Simulation summary

Task: estimate the DFT (LDA) result for MgMnGe (P4/nmm) (remark: other calculations of this phase find no net moment).
Answer: magnetic moment 2.06 μB per formula unit

Task: estimate the r²SCAN+rVV10 result for orthorhombic LaAuS (#62).
Answer: magnetic moment 0.00 μB per formula unit

Task: estimate the DFT (PBEsol) result for orthorhombic Mn2FePdNi12 (#47) (remark: another spin order may be lower).
Answer: magnetic moment 16.22 μB per formula unit

Task: estimate the PBE+U result for monoclinic Mg2MnTa2O8 (#15).
Answer: magnetic moment 0.00 μB per formula unit

Q: What does DFT (r2SCAN) give for tetragonal LiMgCd2 (#139)?
A: The magnetic moment is 0.00 μB per formula unit.

Task: estimate the SOGGA result for CoNiPd2 (P-6m2) (remark: another spin order may be lower).
Answer: magnetic moment 3.28 μB per formula unit

Task: estimate the PBE+U result for triclinic CaNiP2O7 (#2) (remark: other calculations of this phase find no net moment).
Answer: magnetic moment 2.00 μB per formula unit

Q: What does DFT (r2SCAN) give for trigonal Ba3Al2HfO8 (#164)?
A: The magnetic moment is 0.00 μB per formula unit.